Simulation summary

At the r2SCAN level, tetragonal NdAg₂Ge₂ (I4/mmm, tetragonal) shows a lightness (L*) of 74, a redness (a*) of -1, a CIELAB b* of 0.00 and a CIELAB chroma of 1.

According to r2SCAN, Sc2Rh6B (Fm-3m) (remark: metallic, and in good metals electrons carry most of the heat) has an electron thermal conductivity k_e at 300 K (WF law) of 62 W/(m K), a Pugh's ratio B/G of 2.13, a compressional wave velocity of 6.07 km s⁻¹, a transverse elastic wave velocity v_t of 3.26 km s⁻¹, an average sound velocity of 3.64 km s⁻¹, a Debye temperature of 450 K and a κ_ph,min of 1.2 W/(m K).

At the PBEsol+DMFT level, orthorhombic Fe₂NiPd (Cmmm, orthorhombic) (on the lattice of Fe2PtPd) shows a largest screened d-shell local moment in the paramagnetic phase of 2.692 μ_B and a largest instantaneous d-shell moment m_inst of 2.862 μ_B.

At the r2SCAN with hybrid band edges level, amorphous Al2Ba2O5 on Ge (remark: a learned potential made the glass; this method failed its lab check) shows a conduction band offset (insulator relative to the semiconductor) of 2.662 eV and a valence band offset (hole barrier) of 2.274 eV.

According to r2SCAN+rVV10, C7H8N2O2 (P-1) has a C24 of -1.1 GPa, a C25 of 0.4 GPa, a C26 of -8.4 GPa, a C34 of -2.7 GPa, a C35 of -2.5 GPa and a C36 of -1.5 GPa.

At the r2SCAN with HSE06 band edges level, a vacancy on the barium sublattice (VBa) in monoclinic barium pentatitanate (BaTi₅O₁₁) (P2₁/c, monoclinic) (remark: further charges may be stable) shows a triple donor level (3+/2+) above E_v of 1.00 eV, a triple donor level (3+/2+) below E_c of 3.28 eV, a transition level (2+/2-) above E_v of 1.29 eV and a transition level (2+/2-) below E_c of 2.99 eV.

According to HSE06, Tl2Cu3PdF12 (C2) has a largest sphere-integrated Cu moment magnitude of 0.83 μ_B.

According to r2SCAN, rhombohedral GaAl(BO₃)₂ (R3̄, rhombohedral) (at 600 K) has a median phonon mean free path for heat conduction of 19 nm, a median velocity of the phonons responsible for heat conduction of 4.9 km s⁻¹ and a median τ_ph (heat carriers) of 3.4 ps.

According to r2SCAN+rVV10, monoclinic CsNbS₄ (C2/c, monoclinic) has a Cs-site V_zz of -3.41 ×10²¹ V/m², a Cs quadrupolar asymmetry parameter η_Q of 0.51, an absolute value of eQV_zz/h at the cesium nucleus of 0.283 MHz, a highest NQR transition frequency for Cs of 0.059 MHz, a Nb-site V_zz of -3.79 ×10²¹ V/m² and a Nb quadrupolar asymmetry parameter η_Q of 0.82.

According to r2SCAN+rVV10, HfTeSe4 (P2/m) has a shear modulus of elasticity of 21 GPa and an elastic modulus of 51 GPa.

According to r2SCAN, tetragonal MgVRh₂ (P4/mmm, tetragonal) has a density of states at the Fermi energy of 0.58 per eV per atom.

According to r2SCAN with HSE06 band edges, germanium substituting for phosphorus (GeP) in α-iron tetraphosphide (P2₁/c, monoclinic) (site 4e at 0.07 0.72 0.86, in the growth that favours it most) has a formation energy E_f of the defect with charge +1 for a Fermi level at the top of the valence band of 1.38 eV, a formation energy E_f of the defect with charge 0 for a Fermi level at the top of the valence band of 0.92 eV and a formation energy E_f of the defect with charge -1 for a Fermi level at the top of the valence band of 1.74 eV.